Calculated properties

compound	space group	system	theory	lattice parameter a [angstrom]	unit-cell edge length c [angstrom]
TiMo3N4	P-6m2	under +1.5% of biaxial strain in the (0001) plane	PBE	2.899	11.25